LaSbO4 (lanthanum orthoantimonate) (C2/c) by TM -> conventional cell volume (Z = 4) 333.9 Å³
NiFePa2O8 (I-4) by r2SCAN+U -> conventional cell volume (24 atoms) 287.0 Å³
InGaAlAs3 (P3m1) by DFT-r2SCAN -> conventional cell volume 147.9 Å³, number of formula units Z 1, volume per atom 24.65 Å³
InScO2 (Ima2) by DFT-r2SCAN -> conventional cell volume 268.3 Å³, number of formula units Z 4, volume per atom 16.77 Å³